DFT results

According to r2SCAN, RbDySe₂O₈ [P3̄] (remark: 4f levels left out) has a hull distance of 0.0 meV per atom and a density ρ of 4.15 g/cm³.
According to r2SCAN with HSE06 band edges, N on O's site in CaSi(BO3)2 [R-3] has a no-phonon line energy for electron trapping by the defect in charge state 0 of 4.31 eV, a structural relaxation energy after a defect of charge 0 captures an electron of 1.33 eV, an average phonon energy for electron capture in charge state 0 of 104 meV, a lower-bound estimate of the Huang–Rhys parameter S for electron trapping in charge state 0 of 12.8, a classical nonradiative multiphonon (NMP) barrier for electron capture in charge state 0 of 1.66 eV and a luminescence band maximum for radiative capture of an electron by the defect with charge 0 of 2.98 eV.
Experiment gives TiRh3 (Pm-3m) a Debye temperature of 526 K (calorimetric). According to revPBE+D3, TiRh3 [Pm-3m] has a longitudinal sound velocity of 6.52 km s⁻¹, a transverse sound velocity of 3.73 km s⁻¹ and a Θ_D of 512 K.
According to r2SCAN+rVV10 with HSE06 band edges, H in an interstitial position (Hᵢ) in InBiSe₃ [R3m] (Δμ at the growth limit of lowest defect ΔH_f) has a defect formation energy E^f for a mid-gap Fermi level of 1.11 eV.
At the HSE06 level, AgHf4N3 [R-3m] shows a calculated band gap of 0.00 eV.
At the rMS-RPBEl level, CuSiSO2 [Pmc21] (at 1 GPa) shows a density of states within about 0.2 eV of the Fermi energy of 0.302 states/eV per atom and a DOS spin polarization near E_F of -72.87 %.
According to r2SCAN+D3(BJ), NbAg₃SeTe₃ [R3m] has a reciprocal of the direction-averaged inverse hole effective mass of 0.392 m₀.
At the r2SCAN + spin-orbit coupling level, hole transport in ZrCu₂Se₂S [C2/m] (remark: The undoped crystal's own electrons and holes change the coefficient by 10 μV/K or more up to 10¹⁸ per cm³ at 600 K and up to 10¹⁹ at 900 K, and the second set's often at heavier doping and lower temperature too. Those values hang on the gap, and on giving electrons and holes the same relaxation time. r2SCAN usually makes a gap too narrow) shows a maximum power factor per unit relaxation time (PF/τ) at 300 K of 8.9 ×10¹⁰ W/(m K² s), a maximum power factor per unit relaxation time (PF/τ) at 600 K of 25 ×10¹⁰ W/(m K² s) and a maximum power factor per unit relaxation time (PF/τ) at 900 K of 39 ×10¹⁰ W/(m K² s).
At the rev-vdW-DF2 level, SrRuIrAs2 [I-4m2] shows a density of states within about 0.2 eV of the Fermi energy of 0.389 states/eV per atom.
At the r2SCAN level, PtZr₅Sb₃ [P6₃/mcm] shows an electric field gradient V_zz at Sb of 3.85 ×10²¹ V/m², an asymmetry parameter η of the Sb EFG tensor of 0.40, an absolute value of the nuclear quadrupole coupling constant of antimony of 50.6 MHz and a highest NQR transition frequency for Sb of 14.7 MHz.
According to r2SCAN, the (010) surface of Ir₂S₃ (iridium sesquisulfide) [Pbcn] (S-terminated, with 2 S beneath) has a calculated E_g(surface) of 0.22 eV.
According to r2SCAN, the (201) surface of Fe2Co5 [C2/m] has a surface energy σ of 2.74 J/m2.